Calculated properties

| compound | symmetry | system | functional | result |
|---|---|---|---|---|
| Sc$_{2}$MnS$_{4}$ | C2/m | - | DFT (r2SCAN) | average phonon frequency of the Mn atoms 134 1/cm; average phonon frequency of the Sc atoms 215 1/cm; average phonon frequency of the S atoms 238 1/cm |
| Ca$_{6}$La$_{3}$SrBa$_{2}$ | I4mm | +3% biaxial (110) strain at constant perpendicular cell length | DFT (r2SCAN) | wavenumber of the lowest-lying optical phonon at the Brillouin zone centre (negative if imaginary) 40.81 1/cm |